First-principles data

r2SCAN+rVV10 gives Pm-3m FeCo(110) on F-43m CdS(110) (remark: this method failed a lab check: work of separation) a work of separation (WoS) of 1.88 J/m².